DFT results

crystal	symmetry	system	method	remark	surface ionization energy [eV]	measured
half-Heusler TiRhSb(1 1 0) slab	F-43m	t_film = 10.7 Å	r2SCAN+D3(BJ)-ATM	-	4.3	-
MgZn4S3Te2	R3m	(11-20) surface, 4.0 Å film	DFT (r2SCAN)	-	6.2	-
hexagonal zinc telluride(21-30) slab	P63mc	ZnTe-terminated, with ZnTe beneath, from the bulk band edges	hybrid DFT (HSE06)	-	5.6	ZnTe (phase not stated): surface ionisation energy 5.76 eV (photothreshold)
CaTiF6	Fm-3m	(001) surface, 4.1 Å film	DFT (PBEsol)	-	9.0	-
Ca2Bi(1 0 1) slab	I4/mmm	Ca-terminated, with Ca and Bi beneath, from the bulk band edges	r2SCAN+rVV10	-	2.9	-
Mg2C	Fm-3m	(111) surface, ending in Mg over C, from the bulk band edges	hybrid DFT (HSE06)	-	3.2	-
Ba2Y2O5(1 0 0) slab	C2/m	O-terminated, with Ba beneath, from the bulk band edges	hybrid DFT (HSE06)	-	4.1	-
SmMg2H7(1 0 1) slab	P41212	terminated by 3 H, with H beneath, from the bulk band edges	hybrid DFT (HSE06)	4f levels left out	5.9	-
RbHgSbSe3(0 1 0) slab	P21/c	terminated by Rb (out of RbSe), with half a plane of Hg, Se (out of RbSe) and 2 Se beneath, from the bulk band edges	hybrid DFT (HSE06)	-	4.1	-
AgCu3In4Te8(1 0 2) slab	P1	Te-terminated, with Cu2In2Te2 beneath, from the bulk band edges	r2SCAN+rVV10	-	4.9	-
C18H20Cu2I2N2O4S2(0 1 -2) slab	P-1	H-terminated, with H, O, C, H, H, HI, CH, H, C2OH and CNS beneath, from the bulk band edges	r2SCAN+rVV10	-	4.7	-
Er2SeS2(0 1 1) slab	Immm	-	r2SCAN+rVV10	4f levels left out	6.2	-